{"formula": "Co₇Ir₃", "sg": "No. 38", "xc": "r²SCAN", "energy above the hull (EAH) [meV atom⁻¹]": 53, "cohesion energy [eV per atom]": 5.39, "Fermi-level density of states [per eV per atom]": 0.92, "Sommerfeld constant without mass enhancement [mJ/(mol K²)]": 21.7, "density [g/cm3]": 13.59, "DFT+SOC formation energy [eV per atom]": 0.049}
{"formula": "Zr₂MnZn", "sg": "No. 123", "xc": "r²SCAN", "energy above the hull (EAH) [meV atom⁻¹]": 94, "cohesion energy [eV per atom]": 4.15, "Fermi-level density of states [per eV per atom]": 0.92, "Sommerfeld constant without mass enhancement [mJ/(mol K²)]": 8.72, "density [g/cm3]": 6.73}
{"formula": "Ti₁₀Sb₇", "sg": "No. 162", "xc": "r²SCAN", "energy above the hull (EAH) [meV atom⁻¹]": 0.0, "cohesion energy [eV per atom]": 4.37, "Fermi-level density of states [per eV per atom]": 0.70, "Sommerfeld constant without mass enhancement [mJ/(mol K²)]": 28.2, "density [g/cm3]": 6.88, "DFT+SOC formation energy [eV per atom]": -0.565}
{"formula": "Ag₂CuNiO₄", "sg": "No. 10", "xc": "r2SCAN+U", "energy above the hull (EAH) [meV atom⁻¹]": 2, "Fermi-level density of states [per eV per atom]": 0.27, "Sommerfeld constant without mass enhancement [mJ/(mol K²)]": 5.12, "density [g/cm3]": 7.19}